r2SCAN, harmonic predicts that NaTl2ScF6 in No. 225 has a vibrational contribution to the entropy at 298 K using the r²SCAN functional of 363 J/(mol K), an ω_max(Γ) (r2SCAN, no LO-TO splitting) of 510 cm⁻¹, a r2SCAN imaginary soft-mode frequency (most negative value, 0 if none) of 0 cm⁻¹, a lowest Γ-point optical phonon frequency (r2SCAN, negative if imaginary) of 41 cm⁻¹, a mode-averaged phonon frequency ω_avg from the r2SCAN meta-GGA of 196 cm⁻¹ and a zero-point energy (ZPE) calculated with r2SCAN of 36.5 meV/atom.

PBEsol+DMFT predicts that Co2ZnSn in No. 225 has a Sommerfeld coefficient γ of 14.124 mJ/(mol K²).

r2SCAN+U, quasi-harmonic to first order, at constant pressure, with the electrons' part, if any predicts that CrGeO4 in No. 12 has a C_P (r²SCAN+U, T = 300 K) of 106.2 J/(mol K).

r²SCAN gives Sr2Au3Ga5 in No. 72 an E above hull of 0.0 meV/atom, an E_coh of 3.42 eV per atom, a Fermi-level density of states of 0.36 per eV per atom, an unrenormalised electronic heat capacity coefficient of 8.6 mJ/(mol K²), a crystal density of 8.75 g/cm3 and a formation energy E_f calculated with spin–orbit coupling (SOC) of -0.632 eV per atom.

r²SCAN predicts that Hf2TiZn5 in I4/mmm has an E above hull of 86 meV/atom, an E_coh of 3.29 eV per atom, a Fermi-level density of states of 0.35 per eV per atom, an unrenormalised electronic heat capacity coefficient of 6.72 mJ/(mol K²), a crystal density of 9.50 g/cm3 and a formation energy E_f calculated with spin–orbit coupling (SOC) of -0.194 eV per atom.

r²SCAN predicts that IrCuGa2 in No. 67 has an E above hull of 12 meV/atom, an E_coh of 4.54 eV per atom, a Fermi-level density of states of 0.10 per eV per atom, an unrenormalised electronic heat capacity coefficient of 0.96 mJ/(mol K²), a crystal density of 12.09 g/cm3 and a formation energy E_f calculated with spin–orbit coupling (SOC) of -0.353 eV per atom.

PBEsol+DMFT gives L10 CoPt in P4/mmm a Sommerfeld coefficient γ of 45.16 mJ/(mol K²).

r²SCAN predicts that TiTaV4 in No. 216 has an E above hull of 77 meV/atom, an E_coh of 5.22 eV per atom, a Fermi-level density of states of 1.81 per eV per atom, an unrenormalised electronic heat capacity coefficient of 25.62 mJ/(mol K²), a crystal density of 8.07 g/cm3 and a formation energy E_f calculated with spin–orbit coupling (SOC) of -0.002 eV per atom.

PET-OMAD-S (machine-learned potential) predicts that NiAs-type baria (BaO) has a S(298.15 K) of 68.46 J/(mol K). In experiments on BaO (Fm-3m), the standard entropy is 72.07 J/(mol K) (298 K).

r²SCAN predicts that Ba3Sr3NbO8 in No. 166 has an E above hull of 90 meV/atom, an E_coh of 5.59 eV per atom, a Fermi-level density of states of 0.21 per eV per atom, an unrenormalised electronic heat capacity coefficient of 7.5 mJ/(mol K²) and a crystal density of 5.20 g/cm3.

PBEsol+DMFT gives CoIrAl2 in No. 123 (1 + 1 superlattice) a Sommerfeld coefficient γ of 5.296 mJ/(mol K²).

r²SCAN gives Sr2YIn3 in No. 65 an E above hull of 33 meV/atom, an E_coh of 3.03 eV per atom, a Fermi-level density of states of 0.49 per eV per atom, an unrenormalised electronic heat capacity coefficient of 6.90 mJ/(mol K²) and a crystal density of 5.46 g/cm3.

PBEsol+DMFT predicts that ZrMoN in No. 129 (-1% uniaxial strain along [110]) has a Sommerfeld coefficient γ of 2.910 mJ/(mol K²).

r²SCAN gives CrCo2Os in No. 63 an E above hull of 112 meV/atom, an E_coh of 5.15 eV per atom, a Fermi-level density of states of 0.55 per eV per atom, an unrenormalised electronic heat capacity coefficient of 5.20 mJ/(mol K²), a crystal density of 12.54 g/cm3 and a formation energy E_f calculated with spin–orbit coupling (SOC) of 0.112 eV per atom.

r²SCAN gives SrMgCu2Zn2 in No. 164 an E above hull of 18 meV/atom, an E_coh of 2.55 eV per atom, a Fermi-level density of states of 0.41 per eV per atom, an unrenormalised electronic heat capacity coefficient of 5.82 mJ/(mol K²) and a crystal density of 5.29 g/cm3.

r²SCAN gives BaCoOS in No. 63 a S_vib at 50 K of 12.4 J/(mol K), a S_vib at 100 K of 40.0 J/(mol K), a S_vib at 200 K of 88.0 J/(mol K), a S_vib at 298 K of 122.4 J/(mol K), a S_vib at 600 K of 188.4 J/(mol K) and a S_vib at 1000 K of 238.4 J/(mol K).